Simulation summary

| compound | symmetry | method | optical absorption threshold at 10 per micron [eV] | reflectivity at 589 nm [%] | real refractive index (589 nm) | imaginary part of the refractive index at 589 nm | real refractive index (193 nm) | imaginary part of the refractive index at 193 nm |
|---|---|---|---|---|---|---|---|---|
| F6HgPt | R-3 | HSE06 | 4.315 | 7.847 | 1.778 | 0.000 | 2.218 | 0.615 |